First-principles data

* CaMgGe2 (calcium magnesium germanide) (space group Pnma): r2SCAN meta-GGA perceptual lightness L* 73, a* coordinate in CIELAB color space -3, CIELAB b* -4, chroma in the CIE L*a*b* colour space 5
* BxMo1−xP (x = 0.969) (space group F-43m), statistically disordered mixed crystal: r2SCAN meta-GGA mean nearest-neighbor B–P bond distance 1.97 Å, mean nearest-neighbor Mo–P bond distance 2.25 Å
* Ca2SnGe (calcium tin germanide) (space group P21/m): r2SCAN meta-GGA (remark: metallic, and in good metals electrons carry most of the heat) Pugh's ratio B/G 1.47, longitudinal speed of sound 4.62 km/s, transverse speed of sound 2.76 km/s, mean acoustic wave velocity 3.05 km/s, Debye temperature T_D 301 K, amorphous limit of the lattice thermal conductivity 0.62 W/(m K)
* PbTe (lead telluride) (space group P63/mmc), uniaxial [11-20] strain of +0.8%: HSE06 hybrid DFT lowest q = 0 optical phonon frequency ν_opt (minus sign if imaginary) -28.45 cm⁻¹
* Ni6RhIr intermetallic (space group P-6m2): r2SCAN meta-GGA plasma frequency 5.01 eV, root-mean-square Fermi velocity 2.83 ×10⁵ m/s, ρ_0λ product 7.49 ×10⁻¹⁶ Ω m², ħω_p,min 4.84 eV, max. plasma freq. 5.09 eV, resistivity × MFP along the best axis 6.79 ×10⁻¹⁶ Ω m²
* Ca2TiO4 (space group I4/mmm), (211) surface: r2SCAN meta-GGA specific surface energy 1.09 J/m^2
* Al2BiP (space group I-42d): an optimally tuned hybrid (PBE-based) SR exact-exchange weight from optimal tuning 28.7 %, spread of the Wannier function used for tuning 4.26 Å²
* FrLiAmO3 (francium lithium americium oxide) (space group Cmcm): r2SCAN meta-GGA computed SOC-corrected band gap 0.00 eV
* ZrOS (space group P213), O self-interstitial (O_i), under the most favorable growth conditions for the defect: r2SCAN with HSE06 band edges defect formation energy at mid-gap 2.76 eV
* MgLa2 intermetallic (space group Cmcm): SevenNet-l3i5 (machine-learned potential) volume per atom 33.1 Å³ per atom
* MgMnTe4 (magnesium manganese telluride) (space group P21/c): r2SCAN+rVV10 magnitude of the spin contribution to the manganese magnetic moment in the presence of SOC 4.39 μ_B
* Ti5Co6In intermetallic (space group Cmmm): r2SCAN meta-GGA modulus of rigidity 95.2 GPa, Young's modulus 238 GPa, negative ratio of transverse to axial strain 0.25, ρ_calc 7.21 g/cm³, modulus of hydrostatic compression 161 GPa, universal elastic anisotropy index 0.02
* Sc4Ni2CuGa (space group R-3m): r2SCAN meta-GGA imaginary part of the interband dielectric function at 3 eV 9.7, imaginary part of the interband dielectric function at 5 eV 8.7
* Zr2TiN (space group Immm), dilute Rh solute: r2SCAN meta-GGA enthalpy of solution of Rh 0.66 eV, solution energy of Rh at the solubility limit 2.51 eV, change in crystal volume on incorporating a single rhodium impurity -3.8 Å3
* m-ZrO2, Ga–F defect pair (GaZr–FO): r2SCAN meta-GGA association energy for F_O• + Ga_Zr× ⇌ (F_O-Ga_Zr)• (energy released on pairing) 0.27 eV, association energy for F_O• + Ga_Zr′ ⇌ (F_O-Ga_Zr)× (energy released on pairing) 0.52 eV
* LaPdAs2 (lanthanum palladium arsenide) (space group R-3m): r2SCAN meta-GGA (remark: doubtful: it relaxed to a cell whose proportions differ from the given one's by over 8%) lowest q = 0 optical phonon frequency ν_opt (minus sign if imaginary) 100.3 cm⁻¹